Simulation summary

Sr2LaNbO6 (I4/m)
functional: SevenNet-l3i5 (machine-learned potential)
relative energy E_rel (reference: R-3 structure): 29.32 meV atom⁻¹